DFT results

Q: What does band alignment (HSE06, as a correction to r2SCAN) give for the (010) surface of CsPr2Te2I3 in Cmcm (against: GaAs) (remark: 4f levels left out)?
A: The barrier for electrons from GaAs by HSE06 is 1.09 eV, the barrier for holes from GaAs by HSE06 is 0.19 eV and the limiting barrier from GaAs by HSE06 is 0.19 eV.

Task: estimate the r2SCAN+rVV10 result for RbAuSb in Imma.
Answer: volume 32.2 Å³/atom

Task: estimate the r2SCAN result for Ba2MgCu3As4 in P-4m2.
Answer: states at the Fermi level per eV per atom of its element (Ba 5d) 0.061, states at the Fermi level per eV per atom of its element (Cu 3d) 0.11, states at the Fermi level per eV per atom of its element (As 4s) 0.019 and states at the Fermi level per eV per atom of its element (As 4p) 0.23

Q: What does r2SCAN give for K2BaPbF6 in P21/c?
A: The formation energy is -3.13 eV/atom.